formula & space group & case & method & remark & result & lab value \\
\hline
Sr2HfGeO6 & P4/mmm & - & DFT (r2SCAN) & - & n(Hf 5d) per atom summed over filled states 1.8; Hf 5d-band center vs. VBM (occupied states) -3.35 eV; n(Ge 4s) per atom summed over filled states 0.6; Ge 4s-band center vs. VBM (occupied states) -7.68 eV; n(Ge 4p) per atom summed over filled states 1.0; Ge 4p-band center vs. VBM (occupied states) -4.49 eV & - \\
Immm Li2PdO2(011) on 4H SiC(10-10) & - & - & r2SCAN+rVV10 & - & separation work 1.88 J/m^2; shortest interatomic distance across the interface 1.72 Å; interfacial dipole -2.55 eV & - \\
Hf2Ti3Pt & R-3m & - & hybrid DFT (HSE06) & - & lowest zone-centre optic mode frequency (negative when imaginary) 48.30 cm-1 & - \\
amorphous La36Ge9Te55 oxide & - & - & r2SCAN+rVV10 & a learned potential made the glass & 300 K min. thermal conductivity (Cahill-Pohl) 0.57 W/(m K); high-temperature minimum thermal conductivity (Cahill model) 0.60 W/(m K); compressional wave velocity 3.37 km/s; shear wave speed 1.81 km/s & - \\
PtGe$_{4}$ & P3$_{1}$21 & - & r2SCAN+rVV10 & - & average DOS within approximately ±0.4 eV of the Fermi level 0.232 states/eV per atom & - \\
Bi$_{6}$Mg$_{16}$O$_{25}$ & C2/m & - & r2SCAN+U & - & crystallographic density D$_{x}$ 6.06 g/cc & - \\
Cs4Mn3SnCl12 & Im-3m & - & hybrid DFT (HSE06) & - & theoretical electronic band gap E$_{g}$ with SOC included 3.66 eV & - \\
LaScO$_{2}$S & P4mm & - & DFT (r2SCAN) & signs depend on the cell's orientation & SHG tensor component d$_{33}$ 18.8 pm/V; SHG tensor component d$_{31}$ -7.78 pm/V & - \\
Co2SiO4 & Pnma & - & PBE+U & - & formation energy from the elements -2.04 eV/atom & formation enthalpy -1408 kJ/mol (298 K) \\
Cd3ZnO4 & P-43m & - & DFT (r2SCAN) & - & shear modulus 20.1 GPa; Young's modulus E 57.1 GPa; Poisson's ratio 0.42; crystallographic density D$_{x}$ 6.45 g/cc; hydrostatic bulk modulus 117 GPa; Ranganathan–Ostoja-Starzewski anisotropy index 2.4 & - \\
Ba$_{3}$ZrRuO$_{7}$ & I4mm & - & DFT (r2SCAN) & - & B/G 1.89; longitudinal sound velocity 5.73 km/s; transverse speed of sound 3.19 km/s; average sound velocity 3.55 km/s; Debye temp. 427 K; amorphous limit of the lattice thermal conductivity 1.1 W/(m K) & - \\
TiInBi & Fddd & - & DFT (r2SCAN) & - & NN Ti–Ti separation 2.91 Å; nearest-neighbour Ti–Bi distance 2.92 Å; nearest-neighbour Ti–In distance 2.95 Å & - \\
LiVHP$_{2}$O$_{7}$ & P$\bar{1}$ & - & r2SCAN with spin–orbit coupling & - & m$_{L}$(V) with the spin axis along [1 0.26 0.66] -0.028 μ_B & - \\
Sc3LiAl2 & P4/mmm & - & SevenNet-l3i5 (machine-learned potential) & - & elastic modulus C$_{44}$ 40.49 GPa; ν (Hill average) 0.388; isotropic aggregate V$_{P}$ 5.343 km/s; S-wave velocity of the polycrystalline material 2.286 km/s; Debye temperature (elastic) 283.9 K & - \\
In2HfCl2Br4 & C2/m & (110) surface, 11.7 Å film & DFT (r2SCAN) & - & surface EA 3.68 eV & - \\
Li$_{2}$MgPuSe$_{4}$ & P2/m & - & DFT (r2SCAN) & - & electron effective mass 10.00 mₑ & - \\